Formula	Space group	Functional	Result
cubic RuTe₂	-	DFT-r2SCAN	volume of the unit cell 267.1 Å³; number of atoms in the cell 12; volume per atom 22.25 Å³
ZrTiC	R3m	PET-MAD-S 1.6 (machine-learned potential)	unit-cell volume (hexagonal axes, Z = 3) 138.8 Å³
HfSiO₄	C2	DFT-PBEsol	cell volume V 479.8 Å³; number of atoms in the cell 24
InGa₂NAs₂	P3m1	PET-OMAD-S (machine-learned potential)	cell volume (6 atoms) 121.9 Å³